Calculated properties

monoclinic molybdenum(IV) oxide (P2₁/c); DFT-PBEsol; total spin moment: 0.00 μB/formula unit
Zn₄Ge₃Mo₃O₁₆ (Pmc2₁); r2SCANh; net magnetic moment: 0.00 μB/formula unit
HfZrMoS₆ (P-31c); vdW-DF-cx (remark: doubtful: the cells may be in different spin or electronic states, so their differences needn't come from the stated change; another spin order may be lower); net magnetic moment: 1.88 μB per formula unit
Ni₂₁B₆Sn₂ (Fm-3m); DFT-PBE; net magnetic moment: 0.43 μB/formula unit
MnCo₂Ga₅ (P4₂/mmc); DFT-r2SCAN; total magnetic moment: 6.53 μB/formula unit
LiMn₂S₄ (Fd-3m); DFT-PBE (remark: other calculations of this phase find no net moment); net magnetisation per formula unit: 5.01 Bohr magnetons
NbMoMn₃P₅ (Pmc2₁); r2SCAN+rVV10 (remark: the magnetic order is undecided); total spin moment: 0.00 μB per formula unit
Ca₂AsS (R-3m); DFT-r2SCAN; net magnetic moment: 0.00 μB/formula unit
Hf₂Mo₂TiO₁₀ (R3m); DFT-PBEsol (remark: another spin order may be lower); magnetic moment per formula unit: 4.00 μB
Sc2MgB6 (P6/mmm); DFT-r2SCAN; magnetic moment: 0.00 μB per formula unit
CrNbF6 (I4/mmm); r2SCAN+U; magnetic moment: 0.00 μB per formula unit
La₃CuSnSe₇ (P6₃); r2SCAN+rVV10; magnetic moment per formula unit: 0.00 μB
Mg4NiSiH4 (P-42m); DFT-r2SCAN; total magnetic moment: 0.00 μB per formula unit
Sc₂Mn₂Ni₃Ru (Fmmm); DFT (LDA) (remark: another spin order may be lower); magnetic moment: 8.29 μB per formula unit
Au₂In₃ (P-3m1); DFT-r2SCAN; magnetic moment per formula unit: 0.00 μB
MgZr₃N (Pm-3m); BEEF-vdW; magnetic moment: 0.00 μB/formula unit
trirutile V₂WO₆; r2SCAN+U; total magnetic moment: 0.00 μB per formula unit
Mn3Pt2 (P4/mmm); DFT-PBEsol (remark: not the ground state; doubtful); magnetic moment: 8.88 μB/formula unit
Zn₂TiGeN₄ (I-4); DFT-r2SCAN; net magnetic moment: 0.00 μB/formula unit
RbCuO₂ (Cmcm); r2SCAN+U+rVV10; magnetic moment per formula unit: 0.00 μB
Zr₂NiGa₂ (C2/m); DFT-r2SCAN; net magnetic moment: 0.5 μB/formula unit
Li₃AuNi₂O₄ (Fddd); PBE+U; magnetic moment: 0.00 μB per formula unit
CaSc2O4 (C2/m); DFT-r2SCAN; net moment: 0.00 μB/formula unit
Ta₂Cr₃CN₄ (Amm2); DFT-r2SCAN (remark: another spin order may be lower); total magnetic moment per formula unit: 1.56 μB